Calculated properties

When Y5ZrBi6 in C2/m is calculated with r²SCAN+rVV10, the energy above the convex hull is 35 meV/atom, the cohesive energy Ec is 4.58 eV/atom, the total DOS at the Fermi energy is 0.26 per eV per atom, the γ_bare is 7.3 mJ/(mol K²), the density is 8.21 g/cc and the E_form (SOC) is -0.980 eV/atom.

We ran DFT (r2SCAN) on Y4NS3 in I4/mmm, No. 139 and found that its energy above the convex hull is 99 meV/atom, its cohesive energy Ec is 5.86 eV/atom, its total DOS at the Fermi energy is 0.34 per eV per atom, its γ_bare is 6.48 mJ/(mol K²) and its density is 4.91 g/cc.

When Mg8CuAu2 in C2/m, No. 12 is calculated with DFT (r2SCAN), the energy above the convex hull is 49 meV/atom, the cohesive energy Ec is 2.51 eV/atom, the total DOS at the Fermi energy is 0.30 per eV per atom, the γ_bare is 7.7 mJ/(mol K²), the density is 5.12 g/cc and the E_form (SOC) is -0.304 eV/atom.

We ran DFT (r2SCAN) on HfTaNb3 in Cmcm, No. 63 and found that its energy above the convex hull is 63 meV/atom, its cohesive energy Ec is 6.66 eV/atom, its total DOS at the Fermi energy is 1.45 per eV per atom, its γ_bare is 17.05 mJ/(mol K²), its density is 11.28 g/cc and its E_form (SOC) is 0.056 eV/atom.

When Y4Ni3Pd in Pmm2, No. 25 is calculated with DFT (r2SCAN), the energy above the convex hull is 15 meV/atom, the cohesive energy Ec is 4.81 eV/atom, the total DOS at the Fermi energy is 0.69 per eV per atom, the γ_bare is 13.04 mJ/(mol K²) and the density is 6.42 g/cc.

We ran DFT (r2SCAN) on NiAgZn2 in R-3m, No. 166 and found that its energy above the convex hull is 122 meV/atom, its cohesive energy Ec is 2.66 eV/atom, its total DOS at the Fermi energy is 0.41 per eV per atom, its γ_bare is 3.84 mJ/(mol K²) and its density is 8.93 g/cc.

When Co2PdPt9 in P4/mmm is calculated with DFT (r2SCAN), the energy above the convex hull is 0.0 meV/atom, the cohesive energy Ec is 5.50 eV/atom, the total DOS at the Fermi energy is 0.85 per eV per atom, the γ_bare is 24.1 mJ/(mol K²), the density is 18.63 g/cc and the E_form (SOC) is -0.101 eV/atom.

When Sc5Pd6Ag in Immm, No. 71 is calculated with DFT (r2SCAN), the energy above the convex hull is 11 meV/atom, the cohesive energy Ec is 4.80 eV/atom, the total DOS at the Fermi energy is 0.61 per eV per atom, the γ_bare is 17.4 mJ/(mol K²) and the density is 7.70 g/cc.